Computed values

Formula & Space group & Theory & Remark & Result \\
\hline
CdSb & Pbca, orthorhombic & r2SCAN0 & - & volume of the conventional unit cell 462.9 Å³; number of formula units Z 8 \\
BaPt2In2 & I4/mmm & r²SCAN & - & cell volume V (10 atoms) 252.6 Å³; volume per atom 25.26 Å³ \\
MnTcO$_3$ & R3, rhombohedral & r2SCAN+U & - & cell volume (hexagonal axes) 670.2 Å³; number of atoms in the cell 60 \\
TaMnIrRh & I$\bar{4}$m2, tetragonal & PET-OMat-S (machine-learned potential) & doubtful: it relaxed to a cell whose proportions differ from the given one's by over 8% & conventional cell volume 120.4 Å³; number of atoms in the cell 8 \\